Calculated properties

When Pd15AlSn4 (P4/mmm) is calculated with r2SCAN meta-GGA, the energy above hull (E_hull) is 15 meV per atom, the cohesive energy per atom is 4.42 eV per atom, the N(E_F) is 0.49 per eV per atom, the bare linear specific-heat coefficient γ_b is 23.2 mJ/(mol K²), the density ρ is 11.08 g cm⁻³ and the formation energy per atom including spin-orbit coupling is -0.511 eV per atom.
When La8Ir5Cu (I-4) is calculated with r2SCAN meta-GGA, the energy above hull (E_hull) is 9 meV per atom, the cohesive energy per atom is 5.75 eV per atom, the N(E_F) is 0.23 per eV per atom, the bare linear specific-heat coefficient γ_b is 7.4 mJ/(mol K²), the density ρ is 9.64 g cm⁻³ and the formation energy per atom including spin-orbit coupling is -0.644 eV per atom.